Within r2SCAN+U, AgMnVCl6 [P-31c] is found to have an abs(CQ) for Cl of 19.1 MHz and a max. NQR freq. (Cl) of 10.2 MHz.

Within r2SCAN+rVV10, CsAuI2Cl [I4/mmm] is found to have an abs(CQ) for I of 1373 MHz, a max. NQR freq. (I) of 412 MHz, an EFG Vzz (Cl) of 20.4 ×10²¹ V/m², a (Vxx − Vyy)/Vzz at the Cl site of 0.00, an abs(CQ) for Cl of 40.4 MHz and a max. NQR freq. (Cl) of 20.2 MHz.

Within r2SCAN meta-GGA, BaPt(SO4)2 [C2/m] is found to have an abs(CQ) for S of 4.97 MHz and a max. NQR freq. (S) of 2.59 MHz.

Within r2SCAN meta-GGA, SrCaCu [Immm] is found to have an abs(CQ) for Ca of 1.11 MHz, a max. NQR freq. (Ca) of 0.235 MHz, an EFG Vzz (Cu) of 2.86 ×10²¹ V/m², a (Vxx − Vyy)/Vzz at the Cu site of 0.56, an abs(CQ) for Cu of 15.2 MHz and a max. NQR freq. (Cu) of 7.99 MHz.

Within r2SCAN meta-GGA, BiAlSbO6 [P-31c] is found to have an abs(CQ) for Al of 2.32 MHz, a max. NQR freq. (Al) of 0.695 MHz, an EFG Vzz (Sb) of 6.29 ×10²¹ V/m², a (Vxx − Vyy)/Vzz at the Sb site of 0.00, an abs(CQ) for Sb of 82.5 MHz and a max. NQR freq. (Sb) of 24.8 MHz.

LaIrIn4Ga [P4/mmm] was studied in r2SCAN meta-GGA, where its abs(CQ) for In equals 434 MHz, its max. NQR freq. (In) equals 71.1 MHz, its EFG Vzz (Ga) equals 4.76 ×10²¹ V/m², its (Vxx − Vyy)/Vzz at the Ga site equals 0.00, its abs(CQ) for Ga equals 19.7 MHz and its max. NQR freq. (Ga) equals 9.85 MHz.

Within r2SCAN+rVV10, C6H4Au2Cl6N2S2 [C2/c] is found to have an abs(CQ) for S of 26.2 MHz and a max. NQR freq. (S) of 13.2 MHz.

Within r2SCAN meta-GGA, LaCuTeS [P21/c] is found to have an abs(CQ) for Cu of 9.23 MHz, a max. NQR freq. (Cu) of 4.78 MHz, an EFG Vzz (Te) of 22.8 ×10²¹ V/m², a (Vxx − Vyy)/Vzz at the Te site of 0.58, an EFG Vzz (S) of 3.62 ×10²¹ V/m² and a (Vxx − Vyy)/Vzz at the S site of 0.51.

Hf2ZnAs [P21/m] was studied in r2SCAN meta-GGA, where its abs(CQ) for As equals 34.5 MHz and its max. NQR freq. (As) equals 18.0 MHz.

Li2MnBr6 [P-31m] was studied in r2SCAN+U+rVV10, where its abs(CQ) for Mn equals 0.468 MHz, its max. NQR freq. (Mn) equals 0.140 MHz, its EFG Vzz (Br) equals 40.5 ×10²¹ V/m², its (Vxx − Vyy)/Vzz at the Br site equals 0.09, its abs(CQ) for Br equals 302 MHz and its max. NQR freq. (Br) equals 151 MHz.

Within r2SCAN meta-GGA, LiBa3RuIrO9 [P63mc] is found to have an abs(CQ) for Ru of 21.2 MHz and a max. NQR freq. (Ru) of 6.37 MHz.

Within r2SCAN meta-GGA, Ba2Ag7In [P-4m2] is found to have an abs(CQ) for In of 136 MHz and a max. NQR freq. (In) of 22.6 MHz.

Within r2SCAN meta-GGA, Ru3ZnAl4 [P4/mmm] is found to have an abs(CQ) for Al of 4.12 MHz and a max. NQR freq. (Al) of 1.19 MHz.

Within r2SCAN meta-GGA, MgCoSi [Pnma] is found to have an abs(CQ) for Co of 20.8 MHz, a max. NQR freq. (Co) of 4.10 MHz, an EFG Vzz (Si) of 3.24 ×10²¹ V/m² and a (Vxx − Vyy)/Vzz at the Si site of 0.06.

Li2BaV2O7 [R32] was studied in r2SCAN meta-GGA, where its abs(CQ) for Ba equals 28.6 MHz, its max. NQR freq. (Ba) equals 14.3 MHz, its EFG Vzz (V) equals 1.48 ×10²¹ V/m², its (Vxx − Vyy)/Vzz at the V site equals 0.00, its abs(CQ) for V equals 1.86 MHz and its max. NQR freq. (V) equals 0.399 MHz.

Cs2CrCl4 [I4/mmm] was studied in r2SCAN+U+rVV10, where its abs(CQ) for Cr equals 18.4 MHz and its max. NQR freq. (Cr) equals 9.22 MHz.